tetragonal Nb14WFe (space group P4/mmm, No. 123)
functional: r2SCAN
Nb 4d PDOS per atom integrated over occupied states: 4.3
occupied Nb 4d band center relative to the Fermi level: -1.75 eV
W 5d PDOS per atom integrated over occupied states: 4.9
occupied W 5d band center relative to the Fermi level: -1.98 eV
Fe 3d PDOS per atom integrated over occupied states: 6.7
occupied Fe 3d band center relative to the Fermi level: -2.18 eV

C10H18CuN6S2 (space group P-1)
functional: r2SCAN+rVV10
saturation magnetisation μ_0M_s: 0.034 T

cubic Y2O3 (space group Ia-3, No. 206), Sr_Y, position 8a, x/a = 0, y/b = 0, z/c = 0
functional: HSE06
remark: further charges may be stable
(+1/0) charge transition level above the VBM: 0.17 eV
(+1/0) charge transition level below the CBM: 5.48 eV
(0/-1) charge transition level above the VBM: 0.65 eV
(0/-1) charge transition level below the CBM: 5.00 eV

hexagonal LaCu2 (space group P6/mmm, No. 191)
functional: r2SCAN
thermal expansion coefficient along the a axis at 300 K: 15.0 ×10⁻⁶ K⁻¹
coefficient of linear thermal expansion (CLTE) parallel to b at 300 K: 15.0 ×10⁻⁶ K⁻¹
linear thermal expansion coefficient along the c axis at 300 K: 6.7 ×10⁻⁶ K⁻¹

rock salt SnTe (space group Fm-3m, No. 225), n-type conduction
functional: r2SCAN + SOC
remark: The undoped crystal's own electrons and holes change the coefficient by 10 μV/K or more up to 10¹⁸ per cm³ at 300 K, up to 10¹⁹ at 600 K and up to 10²⁰ at 900 K, and the second set's often at heavier doping and lower temperature too. Those values, of which some even have their sign reversed, hang on the gap, and on giving electrons and holes the same relaxation time. r2SCAN usually makes a gap too narrow. HSE06 gives these bands a gap of 0.06 eV
thermopower S with 1e+18 carriers/cm³ at 900 K: 52 μV K⁻¹
thermopower S with 1e+19 carriers/cm³ at 900 K: 4 μV K⁻¹
thermopower S with 1e+20 carriers/cm³ at 900 K: -240 μV K⁻¹
thermopower S with 1e+21 carriers/cm³ at 900 K: -169 μV K⁻¹

orthorhombic GeNbS3 (space group Pnma, No. 62)
functional: r2SCAN+rVV10
Ge-4s N(E_F) per eV per Ge atom: 0.054
Ge-4p N(E_F) per eV per Ge atom: 0.19
Nb-4d N(E_F) per eV per Nb atom: 1.14
S-3p N(E_F) per eV per S atom: 0.18

trigonal ZnGaON (space group P3m1, No. 156)
functional: r2SCAN
average Bader charge of Zn: 1.20 e
average Bader charge of Ga: 1.72 e
average Bader charge of O: -1.31 e
average Bader charge of N: -1.61 e

rhombohedral Sn5Ge2Si3 (space group R3m, No. 160), under 3 GPa
functional: OFR2
average DOS within approximately ±0.2 eV of the Fermi level: 0.150 states/eV per atom

Ni8Zn36Ga5 (space group P-43m)
functional: r2SCAN
K_0: 115 GPa

monoclinic Rb2SiS3 (space group C2/m, No. 12)
functional: r2SCAN+rVV10
m_e* (DOS): 1.2 m_0
effective conduction band density of states (300 K): 3.1e+19 cm^-3
energy offset of the second conduction band from the first: 0.75 eV
m_h: 4.5 m_0
density of states effective mass of holes: 4.0 m_0
N_V (300 K): 2e+20 cm^-3

a-Mg0.6Al0.4O1.2/4H-SiC
functional: r2SCAN
remark: a learned potential made the glass
insulator mass density ρ: 2.823 g/cc
electronic contribution to the insulator's dielectric constant: 2.707

C49 TiSi2, ε_biax = -1% in the (100) plane
functional: HSE06
average DOS within approximately ±0.2 eV of the Fermi level: 0.195 states/eV per atom
strain energy per atom: 2.636 meV/atom
avg. in-plane stress (+ = tension): -3.044 GPa

C2H9N4O4P (space group Cc)
functional: HSE06
calculated smallest direct band-gap energy E_g,dir: 6.50 eV
calculated band gap in the presence of spin-orbit coupling: 6.50 eV

monoclinic Sr2YBiO6 (space group P21/c, No. 14)
functional: r2SCAN
mean on-site force constant Φ_ii of Sr: 105 N/m
mean on-site force constant Φ_ii of Y: 248 N/m
mean on-site force constant Φ_ii of Bi: 486 N/m
mean on-site force constant Φ_ii of O: 152 N/m

tetragonal Fe5IrPt2 (space group I4/mmm, No. 139)
functional: r2SCAN
reflectivity (450 nm): 52 %
reflectivity (550 nm): 56 %
reflectivity (633 nm): 57 %
reflectivity (650 nm): 57 %

LiMn(HPO4)2 (space group P21212)
functional: r2SCAN+U
O 2p PDOS per atom integrated over occupied states: 5.0
occupied O 2p band centre relative to the VBM: -3.84 eV